Calculations on orthorhombic Cu1 Ni1 O4 Rh1 in No. 74 with r2SCAN+U yield a g(EF) of 0.31 per eV per atom.
With r2SCAN, we obtain for orthorhombic Mn2 Ru1 Si1 in No. 25 a g(EF) of 0.53 per eV per atom.
With r2SCAN, we obtain for trigonal Nb3 Pt2 Ti4 in No. 164 a g(EF) of 0.54 per eV per atom.
Calculations on rhombohedral Nb2 Ni1 V3 in No. 166 with r2SCAN yield a g(EF) of 1.09 per eV per atom.